Simulation summary

When MnRh₂WO₈ (Cmmm) is calculated with r²SCAN (remark: another spin order may be lower), the total magnetic moment is 3.28 μB/formula unit.
We ran PBE+U on Co₂HfO₅ (Cmcm) and found that its total magnetic moment is 0.00 μB/formula unit.
When Pd₃PtInAl (Pmn2₁) is calculated with r²SCAN+rVV10, the total magnetic moment is 0.00 μB/formula unit.
When SbAs₃O₆ (P2₁) is calculated with r²SCAN+rVV10, the total magnetic moment is 0.00 μB/formula unit.
We ran HSE on NaGeSbO₅ (C2/c) and found that its total magnetic moment is 0.00 μB/formula unit.
When MnSb2H4F16 (P-1) is calculated with r²SCAN+U+rVV10, the total magnetic moment is 5.00 μB/formula unit.
We ran r²SCAN on NaFeAlH₆ (F-43m) and found that its total magnetic moment is 0.00 μB/formula unit.
We ran HSE06+D3 on Zn₃Fe₂Al₄Te₁₂ (I-42m) and found that its total magnetic moment is 0.00 μB/formula unit.
We ran GGA-PBE on CoSi3P3 (P21) and found that its total magnetic moment is 0.00 μB/formula unit.
We ran r²SCAN+D3(BJ) on HfTiVTe₆ (P3m1) (remark: another spin order may be lower) and found that its total magnetic moment is 1.31 μB/formula unit.
We ran GGA-PBE on ZrNi2Si2 (I4/mmm) and found that its total magnetic moment is 0.00 μB/formula unit.
We ran r²SCAN on CeCuOSe (P4/nmm) and found that its total magnetic moment is 1.0 μB/formula unit.
We ran r²SCAN on Mg₂Cd₂SeS₃ (P-4m2) and found that its total magnetic moment is 0.00 μB/formula unit.
When chalcopyrite AgInS₂ is calculated with GGA-PBE, the total magnetic moment is 0.00 μB/formula unit.
We ran LAK on SrBe₂P₂ (I4/mmm) and found that its total magnetic moment is 0.00 μB/formula unit.
When MoVSe₄ (P-6m2) is calculated with LDA (VWN), the total magnetic moment is 0.74 μB/formula unit.
We ran r²SCAN on Cr₂Pd₆Ni (Fmmm) (remark: not the ground state) and found that its total magnetic moment is 7.60 μB/formula unit.
When Magnéli phase Ti6O11 (P-1) is calculated with r²SCAN+U, the total magnetic moment is 0.00 μB/formula unit.
We ran vdW-DF2 on Hf₂TiIrO₈ (C2/m) (remark: another spin order may be lower) and found that its total magnetic moment is 0.98 μB/formula unit.
When HoSeH (P-6m2) is calculated with PBEsol+SOC (remark: not the ground state), the total magnetic moment is 3.82 μB/formula unit.
We ran r²SCAN on YSc₃Ge₂C (P4/mmm) and found that its total magnetic moment is 0.00 μB/formula unit.
We ran r²SCAN on MgCo₅Ga₄ (P4/mmm) and found that its total magnetic moment is 0.00 μB/formula unit.
When Tc3Co (P63/mmc) is calculated with OFR2, the total magnetic moment is 0.00 μB/formula unit.
We ran r²SCAN on SrMg₅ (P6/mmm) and found that its total magnetic moment is 0.00 μB/formula unit.